DFT results

HSE06 run on manganese(II) fluoride (Pbcn) finished: computed band gap = 4.86 eV; vs experiment: MnF2 (phase not stated): band gap = 9.9 eV (polymorph uncertain)
MACE-MPA-0 (machine-learned potential) run on ordered Mg0.5Zn0.5PbTe2 (R3m), constrained to the MgHg2ZnTe4 lattice finished: lowest optical phonon at the zone centre (negative if imaginary) = -30.65 cm⁻¹
PET-MAD-S 1.6 (machine-learned potential) run on B2AsP (Cm) finished: energy of mixing from BP and BAs in the P63mc structure = 20.50 meV/atom
r2SCAN run on CsSc2ZrAsTe3 (R3m) finished: density = 5.61 g/cm³, energy above competing phases = 119 meV/atom, cohesive energy = 4.33 eV/atom, states at Fermi level = 0.49 per eV per atom
r2SCAN+rVV10 run on C7H7CuINO (P212121) finished: bulk over shear modulus = 2.15, longitudinal sound speed = 2.86 km/s, transverse sound speed = 1.53 km/s, mean sound speed = 1.71 km/s, Debye temperature = 225 K, minimum lattice thermal conductivity = 0.64 W/(m K)
r2SCAN run on Y6As3P2S (C2/m) finished: mean Bader basin volume (Y) = 15.3 Å³, mean Bader basin volume (As) = 32.8 Å³, mean Bader basin volume (P) = 31.4 Å³, mean Bader basin volume (S) = 28.9 Å³
r2SCAN with spin–orbit coupling run on Rb2MnCl6 (Fm-3m) finished: magnetic anisotropy constant = -0.0072 MJ/m³, magnetic anisotropy energy = -0.010 meV per magnetic atom
r2SCAN run on Ti5Si4 (P41212), (210) surface plane finished: surface energy = 2.13 J/m²